| Crystal | Space group | Functional | Result |
|---|---|---|---|
| Eu₂BN₂Cl | R3̄m | DFT-r2SCAN | volume 19.7 Å³ per atom |
| Sr₂ZnP₂ | I4/mmm | WC | hole mass (harmonic mean over directions) 0.427 m_e |
| Cs₂NaGaF₆ | Fm3̄m | PBEsol, fully quasi-harmonic | mean linear thermal expansion at 300 K in the full quasi-harmonic approximation by PBEsol 46.1 10⁻⁶/K |
| LiNi₂Be₈B | R3m | DFT-r2SCAN | density 3.56 g/cm³; energy above competing phases 63 meV/atom; cohesive energy 4.15 eV/atom; states at Fermi level 0.17 per eV per atom |